formula, symmetry, system, experiment, method, remark, result
Au1 K1 Se2 Zn1, Cmme, -, -, r²SCAN+rVV10, -, absolute value of the nuclear quadrupole coupling constant of zinc 5.30 MHz; highest Zn NQR frequency 1.52 MHz; principal EFG component Vzz at the Se site 11.0 ×10²¹ V/m²; EFG asymmetry parameter η at the Se site 0.60
I1 In1 Te1, P2_1/c, -, -, r²SCAN+rVV10, -, me* at 4° from [101] 0.43 m₀; b-axis electron effective mass 0.48 m₀; electron effective mass along [10−1] 2.2 m₀
C2 N2 O2 Sr1, R3c, "missing N atom, 18b position, fractional coordinates 0.04, 0.13, 0.38, equilibrated with the material's decomposition products", -, r²SCAN with HSE06 band edges, -, energy of formation for net charge +1 with the electron chemical potential at the VBM -0.92 eV; energy of formation for net charge 0 with the electron chemical potential at the VBM 2.01 eV; energy of formation for net charge -1 with the electron chemical potential at the VBM 6.26 eV
Co8Pt3, C2/m, -, -, r2SCAN meta-GGA, -, mean Bader basin volume V_Bader of Co 10.4 Å^3; mean Bader basin volume V_Bader of Pt 17.1 Å^3
Sc2Zr3C4, C2/m, -, -, DFT (PBEsol), -, lowest Γ-point phonon frequency excluding acoustic modes (imaginary reported as negative) 167.7 1/cm
Ca2Sn, Pnma, "N on Sn's site, in the growth that favours it most", -, r²SCAN with HSE06 band edges, -, energy of formation for net charge +1 with the electron chemical potential at the VBM 1.55 eV; energy of formation for net charge 0 with the electron chemical potential at the VBM 1.69 eV; energy of formation for net charge -1 with the electron chemical potential at the VBM 2.34 eV
Ni6 P1 Sb2, P-62m, -, -, r2SCAN meta-GGA, -, N(EF) with SOC 0.67 per eV per atom
K2BaZn2Se4, C2/m, -, -, r²SCAN+rVV10 shifted to the HSE06 gap, -, n at 589 nm along the indicatrix axis 17° from the crystallographic c axis 2.22; refractive index for 589 nm light polarised parallel to the b-axis 2.28; index of refraction at 12° to the a-axis for a wavelength of 589 nm 2.28
hexagonal BN, -, missing N atom next to a B-on-N antisite defect, -, HSE06 hybrid DFT, B_N–v_N(-1) has rearranged away from the named sites; B_N–v_N(-2) has rearranged away from the named sites, trap level Et − Ev (−1/−2) 5.13 eV; trap depth Ec − Et (−1/−2) 0.42 eV
ZnAlBS4, I-4, -, -, r2SCAN meta-GGA, -, mn* parallel to the (001) plane 0.52 m₀; me* along c 0.51 m₀
defect wurtzite C2HN3, -, -, -, r2SCAN meta-GGA, -, F_vib(50 K) 188 meV per atom; F_vib(100 K) 188 meV per atom; F_vib(200 K) 187 meV per atom; F_vib(298 K) 184 meV per atom; F_vib(600 K) 158 meV per atom; F_vib(1000 K) 85 meV per atom
Zr5Al4, P63/mcm, (11-22) surface, -, r2SCAN meta-GGA, -, specific surface energy 1.7 J m-2
Ba1 Bi2 Sn4, C2/m, -, -, r²SCAN+rVV10, -, unscreened Drude plasma frequency ħω_p 4.86 eV; minimum unscreened ħω_p over polarizations 4.66 eV; energy of the lowest plasmon mode 12.34 eV; LSPR quality factor −ε′/ε″ (λ = 633 nm) 0.52; solar absorptance αs (opaque) 29 %; VLT (10 nm film) 15 %
Co1 Ni7, Fm-3m, -, -, r2SCAN meta-GGA, -, "ε″ (interband, 0.75 eV) 35; ε″ (interband, 1 eV) 27; ε″ (interband, 1.25 eV) 29; ε″ (interband, 1.5 eV) 32; ε″ (interband, 2 eV) 23"
Ni4RuZn5, Pmmm, -, -, r2SCAN meta-GGA, -, average volume per atom 12 Å3/atom
Cd2 O1 Se1, I-42d, -, -, HSE06+SOC, -, "σ/τ (undoped, 600 K) 0.0025 ×10¹⁸ per Ω m s; σ/τ (undoped, 900 K) 0.067 ×10¹⁸ per Ω m s"
Ag1 Ni4 Y1, F-43m, -, -, r2SCAN meta-GGA, -, net magnetization 0.2 μB/atom
Fe7 O24 P6(01-1) slab, P-1, "terminated by O (out of FeO) over half a plane of O, Fe (out of FeO) and PO2, from the bulk band edges", -, r²SCAN+U, -, VBM depth below vacuum 6.3 eV
NiS2, Pnnm, on the lattice of NiSe2, -, DFT-LDA, -, lowest Γ-point phonon frequency excluding acoustic modes (imaginary reported as negative) 83.96 1/cm
Eu1 H4 Mg1 Ni1, P2_13, -, -, r2SCAN meta-GGA, -, mean Bader basin volume V_Bader of Eu 20.3 Å^3; mean Bader basin volume V_Bader of Mg 6.0 Å^3; mean Bader basin volume V_Bader of Ni 17.0 Å^3; mean Bader basin volume V_Bader of H 8.7 Å^3
Np1 Se4 Tl4, C2/m, -, -, r²SCAN+rVV10, -, mean Bader basin volume V_Bader of Tl 31.2 Å^3; mean Bader basin volume V_Bader of Np 20.6 Å^3; mean Bader basin volume V_Bader of Se 31.6 Å^3
Ni3 O8 Zn2(100) slab, C2/m, terminated by Zn over 4 O, -, r²SCAN+U, -, specific surface energy 0.7 J m-2
L12 HfAl3, Pm-3m, -, HfAl3 (I4/mmm): density = 6.31 g/cm³ (X-ray), r2SCAN meta-GGA, -, density ρ 6.43 g/cm³; energy of cohesion 4.69 eV atom⁻¹; total DOS at the Fermi energy 0.41 per eV per atom
Bi3 Se2 Te1 Y6, C2/m, -, -, r²SCAN+rVV10, -, heat of formation -1.5 eV atom⁻¹